Calculated properties

Crystal & Symmetry & Case & Theory & Remark & Result \\
\hline
SrSnO$_2$ & Pmmn & - & r²SCAN+rVV10 & - & Bader partial charge averaged over Sr sites 1.61 e; Bader partial charge averaged over Sn sites 1.12 e; Bader partial charge averaged over O sites -1.37 e \\
LaAg$_5$F$_8$ & I$\bar{4}$m2 & - & r²SCAN shifted to the HSE06 gap & - & RI at 589 nm (polarization ⊥ c) 1.80; refractive index along the c axis at 589 nm 1.78 \\
BaCd$_2$CoF$_8$ & P2/m & - & r²SCAN+U & - & enthalpy of formation -2.81 eV per atom \\
Mg4HgZnTe6 & P3m1 & - & PBEsol & - & elastic constant C$_{13}$ 26.67 GPa; elastic constant C$_{33}$ 65.57 GPa; elastic constant C$_{44}$ 10.28 GPa; Poisson's ratio (Hill) 0.354; v$_L$ (polycrystal) 3.398 km/s; speed of sound (shear waves, polycrystal) 1.616 km/s \\
Y2TeS & R3m & - & r²SCAN+rVV10 & - & ρ 5.67 g cm⁻³; energy above the convex hull of competing phases 15 meV/atom; E$_{coh}$ 5.53 eV per atom; total DOS at the Fermi energy 0.09 per eV per atom \\
CuAgGa$_2$Br$_8$ & C2 & at 4.5 GPa & r2SCAN & - & lowest Γ-point phonon frequency excluding acoustic modes (imaginary reported as negative) 30.84 cm⁻¹; ε$_∞$ (isotropic average) 4.127; orientationally averaged refractive index in the long-wavelength limit 2.031 \\
Fe$_2$TiIn & P4/mmm & - & r2SCAN & - & indium electric field gradient (V$_{zz}$) 8.25 ×10²¹ V/m²; asymmetry parameter of the electric field gradient at In 0.00; magnitude of the In quadrupole coupling constant 154 MHz; frequency of the uppermost In NQR line 25.7 MHz \\
InAsF$_6$ & R$\bar{3}$ & F vacancy, in the growth that favours it most & r²SCAN with HSE06 band edges & further charges may be stable & defect formation energy with E$_F$ halfway between the VBM and CBM -0.09 eV \\
AlGa$_3$GeAs$_2$Se & Cm & - & LDA & - & electron effective mass m* 0.04 m_0 \\
Gd$_2$Be$_2$GeO$_7$ & P$\bar{4}$2$_1$m & at 300 K & r2SCAN & - & 50% quantile of the κ$_L$-weighted phonon frequency distribution 50 cm⁻¹; 90% quantile of the κ$_L$-weighted phonon frequency distribution 135 cm⁻¹ \\
ZrWMoO$_8$ & P3m1 & - & r2SCAN & - & Kurtz–Perry effective second-harmonic generation coefficient d$_{KP}$ 0.34 pm/V; largest nonlinear optical coefficient d with fundamental and second harmonic polarised in the same direction 0.65 pm/V; Miller coefficient 0.016 pm/V \\
C$_5$H$_7$ClN$_2$NiO$_4$ & Pna2$_1$ & - & r²SCAN+rVV10 & - & spin splitting between the valence band edges 0.13 eV; CBM offset between the two spin channels 0.03 eV \\
Ba$_3$LaSb$_3$ & R3c & - & HSE06 & - & theoretical bandgap 1.07 eV \\
Xe (110)/Ba$_2$ZnN$_2$ (110) heterostructure & - & - & r²SCAN+rVV10 with HSE06 band edges & - & E$_v$(Xe) - E$_v$(Ba$_2$ZnN$_2$) -4.79 eV; E$_c$(Xe) - E$_c$(Ba$_2$ZnN$_2$) 0.998 eV \\
Zr$_3$Si & P4$_2$/n & elements: metals & r2SCAN & - & minimum swap energy ΔE$_{swap}$ over pairs of unlike atoms 2.98 eV \\
Na$_2$PtH$_6$ & Fm$\bar{3}$m & Na-site Nd & HSE06 & 4f levels left out & trap level E$_t$ − E$_v$ (2+/1+) 3.46 eV; trap depth E$_c$ − E$_t$ (2+/1+) 1.14 eV; trap level E$_t$ − E$_v$ (1+/0) 4.24 eV; trap depth E$_c$ − E$_t$ (1+/0) 0.37 eV \\